First-principles data

r2SCAN predicts that Hf3FeRh2 (space group P4/mmm) has a volume of the unit cell (Z = 1) of 100.6 Å³ and a volume per atom of 16.76 Å³.
r2SCAN predicts that Ac2O2Te (space group I4/mmm) has a volume of the unit cell (Z = 2) of 247.3 Å³.
PBEsol predicts that NbV4Mn5 (space group P4/mmm) has a volume of the unit cell of 119.2 Å³, a number of formula units Z of 1 and a volume per atom of 11.92 Å³.
HSE06 gives ordered Cs0.5Rb0.5O (space group Imm2) a volume of the unit cell (8 atoms) of 198.0 Å³.
r2SCAN gives ThSiC2 (space group I-42d) a volume of the unit cell (Z = 4) of 224.3 Å³ and a volume per atom of 14.02 Å³.
r2SCAN gives CaAl2O4 (space group P63mc) a volume of the unit cell (42 atoms) of 786.7 Å³.
HSE06 predicts that Mg2Pb4S3Se3 (space group Cm) has a volume of the unit cell of 597.9 Å³ and a number of formula units Z of 2.
rVV10 predicts that Ge2Ga2Te5 (space group P-3m1) has a volume of the unit cell (Z = 1) of 256.9 Å³ and a volume per atom of 28.54 Å³.
PBEsol predicts that zinc-blende germanium carbide (space group F-43m) has a volume of the unit cell (8 atoms) of 95.14 Å³.
r2SCAN gives FePt4Ni7 (space group P-1) a volume of the unit cell of 149.3 Å³ and a number of formula units Z of 1.
PBE predicts that lanthanum aluminate (space group Cm) has a volume of the unit cell (Z = 4) of 292.8 Å³.
LDA gives K2SCl6 (space group Fm-3m) a volume of the unit cell of 814.6 Å³, a number of formula units Z of 4 and a volume per atom of 22.63 Å³.